First-principles data

Na14Cu2Os7Ta9O48 (R-3); r²SCAN+U; magnetic moment 2.92 μB/formula unit
Ag5F3 (R32); HSE06; net magnetic moment 0.00 μB per formula unit
Cd2ZnS3 (Cmc21); r²SCAN+rVV10; magnetic moment per formula unit 0.00 μB
FeNiSiO4 (Pnma); PBE+U; net moment 0.00 μB/formula unit
InZr2Te4 (P2/m); PBEsol; net moment per formula unit 0.00 μB
Ta4Mo5 (P-3m1); r2SCAN; net magnetic moment per formula unit 0.00 μB
Pt4Ni3Sn (I4/mmm); HSE06 (remark: doubtful: the run may have ended in a false, metastable or unconverged electronic or spin state); magnetic moment per formula unit 4.20 μB
Y5ScFe2O2 (Amm2); PBEsol (remark: doubtful); net moment per formula unit 0.10 μB
Ba3Sc2N4 (Pnna); r2SCAN; net magnetic moment 0.00 μB per formula unit
KNaO (I-4); r²SCANh; magnetic moment 0.00 μB/formula unit
HgNiF6 (R-3m); r²SCAN+U; net moment 0.00 μB/formula unit
Hf2V5Ni3 (P21/m); r2SCAN (remark: the magnetic order is undecided); magnetic moment per formula unit 0.00 μB
sulfur(VI) oxide (P21/c); r²SCAN+rVV10; net moment 0.00 μB/formula unit
BaMnSb (P4/nmm); v2-sregTM (remark: not the ground state); total magnetic moment per formula unit 3.97 μB
Ta8N13 (Pm); r2SCAN; magnetic moment 0.00 μB per formula unit
Li4Ca3O5 (R-3m); r2SCAN; net magnetic moment 0.00 μB/formula unit
Ir2VIn (P4/mmm); r2SCAN; net moment 0.00 μB per formula unit
manganous sulfide (Fm-3m); PBE (remark: not the ground state; doubtful); magnetic moment per formula unit 4.24 μB
V3MoSe2Te6 (P3m1); LDA (remark: another spin order may be lower); net magnetic moment per formula unit 1.53 μB
RbPu2F7 (Cmmm); r2SCAN; net moment per formula unit 10.0 μB
Ti4CoO8 (C2/m); HSE06 (remark: another spin order may be lower); total magnetic moment 1.00 μB/formula unit
MnPt2Cu6 (C2/m); HSE06 (remark: not the ground state); magnetic moment per formula unit 4.47 μB
Cr2RuRh9 (P4/mmm); r2SCAN; net moment per formula unit 0.00 μB
CeNiAs (P63/mmc); HSE03; net magnetic moment 1.01 μB per formula unit
Mn4Co8Sn3Pb (Pm-3m); PBEsol (remark: another spin order may be lower); total spin moment 20.14 μB/formula unit
Rb2NaMnH6 (P-3m1); r2SCAN (remark: another spin order may be lower); net moment per formula unit 2.0 μB
Ba2Pb4(OH)2S5 (C2); vdW-DF3-opt2; net moment 0.00 μB/formula unit
Bi4CoNi3O12 (P-1); r2SCAN (remark: another spin order may be lower); total magnetic moment 1.0 μB/formula unit
double perovskite Ba2ScTaO6; HSE06+D3; net magnetic moment per formula unit 0.00 μB
Cs2MoF6 (P-3m1); PBEsol; magnetic moment 2.00 μB per formula unit
ThCoNi4 (R-3m); r2SCAN; total magnetic moment 2.56 μB per formula unit
Cs4LuSc3O8 (P63/mmc); r2SCAN; total magnetic moment 0.00 μB/formula unit